{"compound": "La3CoSn", "space_group": "P-1", "method": "r2SCAN", "volume of the conventional unit cell [Å³]": 284.0, "number of atoms in the cell": 10}
{"compound": "CoFe2Mn", "space_group": "R-3m, #166", "method": "MEAM (force field)", "volume of the conventional unit cell (hexagonal axes) [Å³]": 141.1, "number of atoms in the cell": 12}
{"compound": "Hf2Se8TiZr", "space_group": "I-42m, #121", "method": "SevenNet-l3i5+D3(BJ) (machine-learned potential)", "volume of the conventional unit cell [Å³]": 554.5, "number of formula units Z": 2}
{"compound": "Ba2YO3F", "space_group": "P4/nmm", "method": "r2SCAN", "volume of the conventional unit cell (14 atoms) [Å³]": 260.5, "volume per atom [Å³]": 18.61}
{"compound": "Au2Cu2Sn5", "space_group": "R3m, #160", "method": "r2SCAN+rVV10", "volume of the conventional unit cell (hexagonal axes) [Å³]": 572.9, "number of formula units Z": 3}
{"compound": "C8H6Br2O", "space_group": "P212121, #19", "method": "r2SCAN+rVV10", "volume of the conventional unit cell (68 atoms) [Å³]": 821.4}
{"compound": "Al2CoRu", "space_group": "P4/mmm, #123", "method": "MACE-MPA-0 (machine-learned potential)", "volume of the conventional unit cell (Z = 1) [Å³]": 50.65}
{"compound": "PtSeTl", "space_group": "C2/m, #12", "method": "r2SCAN", "volume of the conventional unit cell [Å³]": 313.6, "number of formula units Z": 4}
{"compound": "ordered Mg0.25Zn0.75O", "space_group": "P3m1, #156", "method": "MACE-MPA-0 (machine-learned potential)", "volume of the conventional unit cell [Å³]": 197.5, "number of atoms in the cell": 16}
{"compound": "N8Si3Zr3", "space_group": "R-3m, #166", "method": "HSE06", "volume of the conventional unit cell (hexagonal axes, Z = 3) [Å³]": 453.4}
{"compound": "LiV2O5", "space_group": "Pnma", "method": "r2SCAN+U", "volume of the conventional unit cell [Å³]": 370.2, "number of atoms in the cell": 32, "volume per atom [Å³]": 11.57}
{"compound": "Fe5Ni", "space_group": "P2/m, #10", "method": "r2SCAN", "volume of the conventional unit cell [Å³]": 70.74, "number of formula units Z": 1, "volume per atom [Å³]": 11.79}
{"compound": "Ag4Zn", "space_group": "C2/m", "method": "r2SCAN", "volume of the conventional unit cell [Å³]": 166.4, "number of formula units Z": 2}
{"compound": "ordered Ti0.2Hf0.8", "space_group": "R-3m, #166", "method": "PBEsol", "volume of the conventional unit cell (hexagonal axes, 15 atoms) [Å³]": 306.8}
{"compound": "kappa-Fe3AlC", "space_group": "Pm-3m", "method": "AM05", "volume of the conventional unit cell (5 atoms) [Å³]": 50.40}
{"compound": "AlInN2", "space_group": "P3m1, #156", "method": "PBEsol", "volume of the conventional unit cell [Å³]": 51.62, "number of formula units Z": 1}
{"compound": "As3Mn4Na4P", "space_group": "Pmm2, #25", "method": "PET-OMat-S (machine-learned potential)", "volume of the conventional unit cell [Å³]": 216.7, "number of formula units Z": 1}
{"compound": "BC35NSi35", "space_group": "P31m, #157", "method": "r2SCAN", "volume of the conventional unit cell (Z = 1) [Å³]": 736.6}
{"compound": "Mo3Pt8W", "space_group": "C2/m, #12", "method": "r2SCAN", "volume of the conventional unit cell [Å³]": 364.1, "number of formula units Z": 2}
{"compound": "Cl6MgMn2", "space_group": "Pnnm, #58", "method": "r2SCAN+U+rVV10", "volume of the conventional unit cell (Z = 2) [Å³]": 394.0}
{"compound": "Mn2O8V3", "space_group": "C2/m, #12", "method": "r2SCAN+U", "volume of the conventional unit cell (Z = 2) [Å³]": 285.5, "volume per atom [Å³]": 10.98}
{"compound": "cubic perovskite BaO3Zr", "method": "PET-OMAD-S (machine-learned potential)", "volume of the conventional unit cell (5 atoms) [Å³]": 73.19, "volume per atom [Å³]": 14.64}
{"compound": "Ni2SbTe", "space_group": "P-6m2, #187", "method": "r2SCAN", "volume of the conventional unit cell (Z = 1) [Å³]": 70.84}
{"compound": "MoPtZr2", "space_group": "P4/mmm, #123", "method": "r2SCAN", "volume of the conventional unit cell [Å³]": 73.88, "number of formula units Z": 1}
{"compound": "F4FeNa", "space_group": "P21212, #18", "method": "r2SCAN+U", "volume of the conventional unit cell (12 atoms) [Å³]": 150.1, "volume per atom [Å³]": 12.51}
{"compound": "IrTi3", "space_group": "Fm-3m, #225", "method": "r2SCAN", "remark": "not the ground state", "volume of the conventional unit cell [Å³]": 251.0, "number of formula units Z": 4, "volume per atom [Å³]": 15.68}
{"compound": "Ti4Sb2O", "space_group": "I4/mmm", "method": "r2SCAN", "volume of the conventional unit cell (14 atoms) [Å³]": 242.1, "volume per atom [Å³]": 17.29}
{"compound": "CdN2Pb", "space_group": "I-42d, #122", "method": "r2SCAN-L", "volume of the conventional unit cell [Å³]": 277.1, "number of atoms in the cell": 16}
{"compound": "Fe4LaP12", "space_group": "Im-3, #204", "method": "PBEsol", "volume of the conventional unit cell [Å³]": 463.9, "number of atoms in the cell": 34, "volume per atom [Å³]": 13.64}
{"compound": "As2CsGdOs4Si2", "space_group": "P4/mmm, #123", "method": "r2SCAN", "volume of the conventional unit cell (Z = 1) [Å³]": 208.3}
{"compound": "Be2Sn2P3Bi", "space_group": "C2", "method": "PBEsol", "volume of the conventional unit cell [Å³]": 348.0, "number of formula units Z": 2}
{"compound": "H4Pd5Sc", "space_group": "C2, #5", "method": "r2SCAN", "volume of the conventional unit cell [Å³]": 216.2, "number of atoms in the cell": 20, "volume per atom [Å³]": 10.81}